First-principles data

crystal & symmetry & method & result \\
\hline
Sc2ZrAuN & P4/mmm & r2SCAN & resistivity times mean free path along worst axis 21.1 ×10⁻¹⁶ Ω m² \\
NaTl3Tc2O8 & C2/m & r2SCAN & resistivity times mean free path along worst axis 493 ×10⁻¹⁶ Ω m²; spin polarisation of current 100 % \\
Ir2Y5Zn & I4/mcm & r2SCAN & resistivity times mean free path along worst axis 26.5 ×10⁻¹⁶ Ω m² \\
GeLaPRu2 & I4mm & r2SCAN & resistivity times mean free path along worst axis 24.3 ×10⁻¹⁶ Ω m² \\